AlAu in Cmcm was studied in PET-MAD-S 1.6 (machine-learned potential), where its conventional cell volume equals 135.8 Å³ and its number of formula units Z equals 4.
Within GGA-PBEsol, Cu2ZnZrS4 in I-42m is found to have a conventional cell volume (Z = 2) of 309.8 Å³.
Within BEEF-vdW, Al3AsGaN3 in P3m1 is found to have a conventional cell volume (Z = 1) of 108.5 Å³.
Ag2AlCu in I-4m2 was studied in PET-OMat-S (machine-learned potential), where its conventional cell volume equals 124.3 Å³ and its number of atoms in the cell equals 8.
Within GGA-PBEsol, Co2P6Ti in P21/c is found to have a conventional cell volume (Z = 2) of 247.5 Å³.
Within r2SCAN+U, AgMnF4 in P21/c is found to have a conventional cell volume of 156.2 Å³ and a number of atoms in the cell of 12.
Within r²SCAN, Th2Zn17-type Al2Fe15Sm2 is found to have a conventional cell volume (hexagonal axes) of 810.5 Å³ and a number of atoms in the cell of 57.
LiS2Y in P4/mmm was studied in GGA-PBEsol, where its conventional cell volume (Z = 1) equals 78.56 Å³.
Cr6PSb5 in R32 was studied in GGA-PBEsol, where its conventional cell volume (hexagonal axes, 36 atoms) equals 651.8 Å³.
Within r²SCAN, CoNi4Pd4 in I4/mmm is found to have a conventional cell volume of 228.0 Å³, a number of formula units Z of 2 and a volume per atom of 12.67 Å³.
Within r²SCAN, C2NaO6Pr in Pmc21 is found to have a conventional cell volume of 233.0 Å³, a number of atoms in the cell of 20 and a volume per atom of 11.65 Å³.
Within GGA-PBEsol, InIr4TlU4 in P4/m is found to have a conventional cell volume of 200.9 Å³ and a number of atoms in the cell of 10.